Simulation summary

compound	symmetry	method	DMFT plasma energy from the partial conductivity sum rule with a cutoff of 0.5 eV [eV]
Zr6Co16Zn7	Fm-3m, no. 225	r²SCAN+DMFT at 600 K with a fixed double counting, paramagnetic, from the conductivity under 0.5 eV	3.72